r²SCAN, harmonic predicts that orthorhombic Hf3ScN4 (space group Cmmm, #65) (element: Sc) has an RMS displacement of Sc along one axis at 298 K (r2SCAN) of 0.056 angstrom.